Calculated properties

Within r2SCAN+rVV10, triclinic C19H14N2 in P-1 is found to have a single-crystal elastic constant C44 of 4.5 GPa, a single-crystal elastic constant C55 of 8.7 GPa, a single-crystal elastic constant C66 of 5.3 GPa, a single-crystal elastic constant C14 of 1.6 GPa, a single-crystal elastic constant C15 of 7.4 GPa and a single-crystal elastic constant C16 of 7.1 GPa.
monoclinic Al2ScNa3Se6 in C2/m was studied in r2SCAN, where its average partial charge on sodium by Bader partitioning equals 0.85 e, its average partial charge on scandium by Bader partitioning equals 1.83 e, its average partial charge on aluminum by Bader partitioning equals 2.23 e and its average partial charge on selenium by Bader partitioning equals -1.47 e.
La6Ni2Ru in P21/c was studied in r2SCAN, where its Fermi-level DOS projected onto La 5d orbitals (per eV per La atom) equals 1.00, its Fermi-level DOS projected onto La 4f orbitals (per eV per La atom) equals 0.092, its Fermi-level DOS projected onto Ni 3d orbitals (per eV per Ni atom) equals 0.24 and its Fermi-level DOS projected onto Ru 4d orbitals (per eV per Ru atom) equals 0.27.
Within PET-MAD-S 1.6 (machine-learned potential), hexagonal molybdenum dinitride (MoN2) in P-6m2 (under biaxial strain of -1% in the (0001) plane) is found to have a lowest zone-centre optic mode frequency (negative when imaginary) of 544.7 cm^-1, an average lattice thermal conductivity at room temperature of 203.5 W/mK, a lattice thermal conductivity κ_⊥ (normal to c) at room temperature of 198.7 W/mK, a c-axis component of the lattice thermal conductivity tensor at room temperature of 213.1 W/mK and an isotropic average of the lattice thermal conductivity tensor at room temperature in the absence of isotopic disorder of 274.5 W/mK.
Within r2SCAN, monoclinic Ni4MnV in C2/m is found to have a ΔE_f of -0.16 eV per atom.
A neutral Pt vacancy (site 3 of 4) in Ca2Pt7GaP3 in I-4m2 (26-atom cell, from the pure elements) was studied in r2SCAN+D3(BJ)-ATM+SOC (remark: doubtful: it includes the strain energy of another functional's geometry), where its formation energy equals 1.18 eV.
monoclinic C15H13F in Cc was studied in r2SCAN+rVV10, where its bulk/shear modulus ratio equals 2.84, its longitudinal acoustic velocity equals 3.56 km s⁻¹, its transverse wave speed c_T equals 1.74 km s⁻¹, its Debye velocity equals 1.96 km s⁻¹, its Debye characteristic temperature equals 279 K and its κ_min equals 0.90 W/mK.
Within r2SCAN+rVV10, triclinic In2MnSeS3 in P1 is found to have a maximum integrated spin magnetization within an atomic sphere of 4.18 Bohr magnetons.